Simulation summary

compound	symmetry	system	functional	remark	result
4H-silicon carbide	-	F_i–Ge_Si	r²SCAN	-	binding energy of the complex ((Ge_Si–F_i)^{•} formed from Ge_Si^{×} + F_i^{•}, energy cost of separating the pair) 0.03 eV; binding energy of the complex ((Ge_Si–F_i)′ formed from Ge_Si^{×} + F_i′, energy cost of separating the pair) 0.08 eV
beta-gallium(III) oxide	-	O_i–O_i	HSE06	-	binding energy of the complex (Fermi level at the host's own trapped hole's level, energy cost of separating the pair) 0.01 eV; binding energy of the complex (Fermi energy at mid-gap, energy cost of separating the pair) 0.25 eV; binding energy of the complex (neutral pair from neutral constituents, energy cost of separating the pair) 0.25 eV
zinc-blende gallium antimonide	F-43m, cubic	V_Ga–Be_Ga	r²SCAN	Be_Ga–v_Ga can rearrange into a lower defect	binding energy of the complex ((Be_Ga–V_Ga)′′′ formed from Be_Ga′ + V_Ga′′, energy cost of separating the pair) -0.41 eV
zinc-blende GaAs	F-43m	N on As's site next to interstitial Li	HSE06	-	binding energy of the complex (Fermi energy at the valence band edge, energy cost of separating the pair) -0.22 eV; binding energy of the complex (Fermi energy at mid-gap, energy cost of separating the pair) -0.22 eV; binding energy of the complex (neutral pair from neutral constituents, energy cost of separating the pair) -0.22 eV
monoclinic HfO2	P21/c	S on O's site next to interstitial F	HSE06	S_O–F_i can rearrange into a lower defect; the host may rearrange around F_i(0); F_i can rearrange into a lower defect	binding energy of the complex (neutral pair from neutral constituents, energy cost of separating the pair) 1.48 eV
alpha-quartz SiO2	P3221	C on O's site next to Zr on Si's site	HSE06	-	binding energy of the complex ((C_O–Zr_Si)^{×} formed from C_O^{×} + Zr_Si^{×}, energy cost of separating the pair) -0.53 eV
wurtzite gallium nitride	-	Be_i–Be_Ga	r²SCAN	-	binding energy of the complex ((Be_Ga–Be_i)^{•} formed from Be_Ga′ + Be_i^{••}, energy cost of separating the pair) 1.90 eV
wurtzite zinc oxide	-	Ga_Zn–Al_Zn	PBE0	-	binding energy of the complex ((Al_Zn–Ga_Zn)^{••} formed from Al_Zn^{•} + Ga_Zn^{•}, energy cost of separating the pair) -0.59 eV